Simulation summary

| Crystal | Symmetry | Theory | Remark | Result |
|---|---|---|---|---|
| PrAsTe | Pnma | r2SCAN+rVV10 | 4f levels left out | gap slope with pressure -2.1 meV/GPa; calculated gap slope with log volume 0.14 eV; calculated least direct gap slope with log volume -0.40 eV; hydrostatic bulk modulus 66.6 GPa |
| ordered ZnSiAs0.5P1.5 | C2, No. 5 | r2SCAN | - | gap slope with pressure -25.1 meV/GPa; calculated gap slope with log volume 2.24 eV; calculated least direct gap slope with log volume 2.24 eV; hydrostatic bulk modulus 89.3 GPa |
| La4Ti3O8S4 | C2, No. 5 | r2SCAN | - | gap slope with pressure -54.7 meV/GPa; calculated gap slope with log volume 5.08 eV; calculated least direct gap slope with log volume 5.28 eV; hydrostatic bulk modulus 92.8 GPa |
| La6IrO12 | R-3, No. 148 | r2SCAN | - | gap slope with pressure -1.6 meV/GPa; calculated gap slope with log volume 0.20 eV; calculated least direct gap slope with log volume 0.21 eV; log moment slope with log volume 0.08; hydrostatic bulk modulus 130 GPa |
| LiGeBS4 | I-4, No. 82 | r2SCAN | - | gap slope with pressure 8.2 meV/GPa; calculated gap slope with log volume -0.38 eV; calculated least direct gap slope with log volume -2.51 eV; hydrostatic bulk modulus 46.3 GPa |
| ordered CdSn0.5Ge0.5P2 | I-4, No. 82 | r2SCAN | - | gap slope with pressure 84.0 meV/GPa; calculated gap slope with log volume -5.81 eV; calculated least direct gap slope with log volume -5.81 eV; hydrostatic bulk modulus 69.2 GPa |
| C22H42 | P-1, No. 2 | r2SCAN+rVV10 | - | gap slope with pressure -7.9 meV/GPa; calculated gap slope with log volume 0.08 eV; calculated least direct gap slope with log volume -0.03 eV; hydrostatic bulk modulus 10.2 GPa |
| Bi2Sn2Te2S3 | P-3m1, No. 164 | r2SCAN+rVV10 | - | gap slope with pressure -133 meV/GPa; calculated gap slope with log volume 4.65 eV; calculated least direct gap slope with log volume 4.65 eV; hydrostatic bulk modulus 35.1 GPa |